When Cs3NaAu2As2 in Pm is calculated with PBEsol, the cell volume V is 264.5 Å³, the number of atoms in the cell is 8 and the volume per atom is 33.06 Å³.

We ran MEAM (force field) on Mn2FeCo in P4/mmm and found that its cell volume V is 46.68 Å³ and its number of atoms in the cell is 4.

When Al3CuSc2 in P3m1 is calculated with r²SCAN+D3(BJ)-ATM, the cell volume V (Z = 1) is 104.1 Å³.

We ran HISS on DyOF in R-3m and found that its cell volume V (hexagonal axes, Z = 6) is 238.4 Å³.

When Cu8TeSe3S4 in P1 is calculated with r2SCAN, the cell volume V (16 atoms) is 304.4 Å³.

When ZnMgC4N4S4 in I-4 is calculated with r²SCAN0, the cell volume V is 613.9 Å³ and the number of atoms in the cell is 28.

We ran r²SCAN+D3(BJ) on XeF2 (xenon difluoride) in Fm-3m (remark: doubtful) and found that its cell volume V (Z = 4) is 239.0 Å³ and its volume per atom is 19.92 Å³.

We ran r2SCAN on SnSr2SbP in Cm and found that its cell volume V (Z = 4) is 627.5 Å³.

We ran HSE06 on PbLi2GeCl6 in R3 and found that its cell volume V (hexagonal axes) is 770.0 Å³ and its number of atoms in the cell is 30.

We ran PET-OMat-S (machine-learned potential) on ordered Ta1.75Nb1.25Cr in P-43m and found that its cell volume V (16 atoms) is 265.6 Å³ and its volume per atom is 16.60 Å³.

When InSc3YN5 in Imm2 is calculated with r2SCAN, the cell volume V (20 atoms) is 247.4 Å³.

We ran r2SCAN on VLuSe4 in I4_1/a and found that its cell volume V (24 atoms) is 584.4 Å³ and its volume per atom is 24.35 Å³.

When CdGeN2 (cadmium germanium nitride) in P3m1 is calculated with RPBE, the cell volume V is 57.52 Å³, the number of formula units Z is 1 and the volume per atom is 14.38 Å³.

When PdMg9Si10P20 in P1 is calculated with r2SCAN, the cell volume V is 830.4 Å³, the number of atoms in the cell is 40 and the volume per atom is 20.76 Å³.

We ran N12 on Au3CuI4 in P-43m and found that its cell volume V (Z = 1) is 254.1 Å³.

We ran AM05 on Zn2Ag4ScYSr2 in C222 and found that its cell volume V (Z = 2) is 477.6 Å³.

When Ti2ZrHf2N5 in Cm is calculated with PET-OMat-S (machine-learned potential), the cell volume V is 220.9 Å³ and the number of formula units Z is 2.

When inverse Heusler GaFeTi2 is calculated with r2SCAN, the cell volume V (Z = 4) is 221.0 Å³.

We ran HSE06 on Sn2Zn5S7 in R3m and found that its cell volume V (hexagonal axes, Z = 3) is 958.6 Å³.

We ran PET-OMAD-S (machine-learned potential) on Zn2Be2SeSTe2 in P3m1 and found that its cell volume V is 173.1 Å³ and its number of formula units Z is 1.

When CaPrSiBr in R3m is calculated with r²SCAN+rVV10, the cell volume V (hexagonal axes, Z = 3) is 353.3 Å³.

When BiLuO4 in P2_1/c is calculated with PBEsol, the cell volume V is 310.9 Å³, the number of formula units Z is 4 and the volume per atom is 12.95 Å³.

We ran r2SCAN on Ga4RaO7 in P6_3/m and found that its cell volume V is 311.8 Å³ and its number of formula units Z is 2.

We ran MACE-MPA-0 (machine-learned potential) on SrNbO3 in Imma and found that its cell volume V (20 atoms) is 268.8 Å³ and its volume per atom is 13.44 Å³.

When Ba2GaNbO6 in Fm-3m is calculated with PBEsol, the cell volume V (Z = 4) is 517.0 Å³.

When MnSbF7 in Cmcm is calculated with r²SCAN+U, the cell volume V is 494.6 Å³ and the number of atoms in the cell is 36.

We ran LDA on Li4S2O4 in P-42m and found that its cell volume V is 121.6 Å³, its number of atoms in the cell is 10 and its volume per atom is 12.16 Å³.

We ran GFN1-xTB (tight binding) on HfSi5N8 in F-43m and found that its cell volume V is 541.5 Å³ and its number of atoms in the cell is 56.

When vacancy-ordered double perovskite cesium hexachlorogermanate is calculated with r2SCAN, the cell volume V is 1100 Å³ and the number of atoms in the cell is 36.

We ran r2SCAN on AgAu3Sc2 in P4mm and found that its cell volume V is 110.2 Å³ and its number of formula units Z is 1.

When Sr3SeTe2 in P-3m1 is calculated with MS2, the cell volume V is 210.5 Å³ and the number of atoms in the cell is 6.

We ran PET-MAD-S 1.6 (machine-learned potential) on ZnTe (zinc telluride) in P4_2/mnm and found that its cell volume V (Z = 4) is 239.8 Å³.